Simulation summary

Formula; Theory; Remark; κ_total at room temperature [W/mK]; Thermal conductivity (electronic, 300 K) [W/mK]; Phonon contribution to the thermal conductivity at room temperature [W/mK]
amorphous W50B26Ta24; DFT (r2SCAN); "a learned potential made the glass; this method failed its lab check"; 4.82; 4.27; 0.54